According to DFT (PBE), ordered Hf0.75Ti0.25V2 (R3m) has a unit cell volume (hexagonal axes, 36 atoms) of 576.4 Å³.

According to DFT (PBEsol), ZrSc3O (Cm) has a unit cell volume (20 atoms) of 369.1 Å³.

At the r2SCAN meta-GGA level, Ti4ZrN2 (R-3m) shows a unit cell volume (hexagonal axes, 21 atoms) of 292.5 Å³.

At the PET-MAD-S 1.6 (machine-learned potential) level, A15 GaNb3 (Pm-3n) shows a unit cell volume (8 atoms) of 139.0 Å³.

According to DFT (PBEsol), SnAu2Ba2SbGe4 (Amm2) has a unit cell volume (20 atoms) of 484.9 Å³.

According to PBE+D3, Cr3Ir (Pm-3n) has a unit cell volume of 98.72 Å³ and a number of formula units Z of 2.

According to r2SCAN meta-GGA, MgCuLiSiS4 (P21) has a unit cell volume of 308.6 Å³ and a number of atoms in the cell of 16.

According to DFT (PBEsol), LiSbS2 (P-3m1) has a unit cell volume (Z = 1) of 80.29 Å³.

At the AM05 level, InAlGa2O6 (Cm) shows a unit cell volume of 227.3 Å³ and a number of formula units Z of 2.

At the r2SCAN meta-GGA level, IrScY2O6 (P21/c) shows a unit cell volume of 237.6 Å³ and a number of formula units Z of 2.

At the DFT-LDA level, Zr3In (P63/mmc) shows a unit cell volume of 168.4 Å³, a number of formula units Z of 2 and a volume per atom of 21.05 Å³.

According to HSE06 hybrid DFT, YAg (Pm-3m) has a unit cell volume (Z = 1) of 48.48 Å³.